DFT results

| compound | symmetry | theory | top of the phonon spectrum by PBEsol [cm⁻¹] | most imaginary phonon (negative, or 0 if there is none) by PBEsol [cm⁻¹] | frequency of the lowest optical phonon at the zone's centre by PBEsol (negative if imaginary) [cm⁻¹] | harmonic heat capacity at 298 K by PBEsol [J/(mol K)] | mean frequency of Cu's vibrations by PBEsol [cm⁻¹] | root-mean-square displacement of Cu along one axis at 298 K by PBEsol [Å] | experiment |
|---|---|---|---|---|---|---|---|---|---|
| Cu3SbSe4 | I-42m | PBEsol, harmonic | 214 | 0 | 58 | 191.2 | 133 | 0.131 | heat capacity 201 J/(mol K) (298 K) |